First-principles data

When IrPbBr<sub>6</sub> (C2/m) is calculated with r2SCAN+rVV10, the Pb 6s contribution to N(E<sub>F</sub>) in states per eV per Pb atom is 0.27, the Pb 6p contribution to N(E<sub>F</sub>) in states per eV per Pb atom is 0.028, the Ir 5d contribution to N(E<sub>F</sub>) in states per eV per Ir atom is 1.39 and the Br 4p contribution to N(E<sub>F</sub>) in states per eV per Br atom is 0.40.

We ran DFT (r2SCAN) on In<sub>2</sub>La<sub>3</sub>Sr (Pmm2) and found that its Sr 4d contribution to N(E<sub>F</sub>) in states per eV per Sr atom is 0.15, its La 5d contribution to N(E<sub>F</sub>) in states per eV per La atom is 0.54, its La 4f contribution to N(E<sub>F</sub>) in states per eV per La atom is 0.057, its In 5s contribution to N(E<sub>F</sub>) in states per eV per In atom is 0.009 and its In 5p contribution to N(E<sub>F</sub>) in states per eV per In atom is 0.32.